Te2S6 (P21/c, #14), light: 450, lifetime: 1, gap: HSE06, bands: semilocal | a photovoltaic cell's simulation (drift-diffusion, with HSE06's gap and AMSET on r2SCAN's bands) | PCE under a 450 nm laser: 50.7 % | Voc under 450 nm laser irradiation: 1.64 V | zero-bias spectral responsivity (SR) at a laser wavelength of 450 nm: 360 mA/W | FF (laser, λ = 450 nm): 86 %